Computed values

FrCs3Br4Cl4 in Amm2 was studied in r2SCAN, where its volume of the unit cell equals 1020 Å³, its number of formula units Z equals 2 and its volume per atom equals 42.49 Å³.
Ca2Cu3ZnAs4 in P-4m2 was studied in r2SCAN, where its volume of the conventional unit cell (10 atoms) equals 181.4 Å³.
Within r2SCAN, Y6GeSi2S3 in C2/m is found to have a cell volume of 563.3 Å³ and a number of atoms in the cell of 24.
InAlO3 in R3m was studied in r2SCAN, where its volume of the unit cell (hexagonal axes, Z = 3) equals 163.0 Å³.
In3SnBr5 in P21/m was studied in r2SCAN+rVV10, where its conventional cell volume equals 578.0 Å³ and its number of formula units Z equals 2.
Within PBEsol, SrCaNi8Sn4 in I422 is found to have a unit-cell volume of 457.1 Å³ and a number of formula units Z of 2.
Within r2SCAN, ScMnGe in P-62m is found to have a unit cell volume (Z = 3) of 157.4 Å³.
Ga4As2BiP in I-4 was studied in r2SCAN, where its unit-cell volume (Z = 2) equals 385.2 Å³.
Within MS2, PtS in P42/mmc is found to have a volume of the unit cell of 74.00 Å³ and a number of formula units Z of 2.
Within PBEsol, SrAu4ZnIn in I-4m2 is found to have a cell volume (14 atoms) of 275.3 Å³ and a volume per atom of 19.66 Å³.
BiCuTe2 in P2/m was studied in r2SCAN+rVV10, where its cell volume V (Z = 2) equals 235.3 Å³ and its volume per atom equals 29.41 Å³.
La2YLuO6 in R3 was studied in r2SCAN, where its volume of the conventional unit cell (hexagonal axes, Z = 3) equals 473.3 Å³.
Ca6Cd2N in Fm-3m was studied in BEEF-vdW, where its volume of the unit cell (Z = 4) equals 1065 Å³.
Within r2SCAN+rVV10, Rb4K5As3 in C2/m is found to have a cell volume of 991.9 Å³ and a number of atoms in the cell of 24.
Within HSE06, Hf7ZrO16 in P1 is found to have a volume of the unit cell of 267.6 Å³ and a number of atoms in the cell of 24.
TaMoCo3Al3 in Pmm2 was studied in MACE-MPA-0 (machine-learned potential), where its volume of the unit cell (Z = 1) equals 108.1 Å³.
Rb2BaTa2O7 in I4/mmm was studied in r2SCAN, where its volume of the conventional unit cell (Z = 2) equals 369.6 Å³.
FeThBr6 in C2/c was studied in r2SCAN+U+rVV10, where its unit cell volume (32 atoms) equals 1040 Å³.
CsCl-type MgPd in Pm-3m was studied in SCAN, where its unit cell volume equals 30.96 Å³, its number of atoms in the cell equals 2 and its volume per atom equals 15.48 Å³.
Within PBEsol, ScPtNiCu in Pmmm is found to have a cell volume (Z = 1) of 54.74 Å³.
HfSnSi2CGe3 in Cm was studied in MACE-MPA-0 (machine-learned potential), where its cell volume V (Z = 2) equals 321.8 Å³.
LaMnN2 in I-42d was studied in r2SCAN, where its cell volume equals 224.3 Å³ and its number of atoms in the cell equals 16.
rock salt PbSe was studied in PBEsol, where its unit cell volume equals 227.3 Å³ and its number of atoms in the cell equals 8.
Within r2SCAN, MgSnN2 in R-3m is found to have a cell volume V (hexagonal axes, Z = 3) of 134.4 Å³.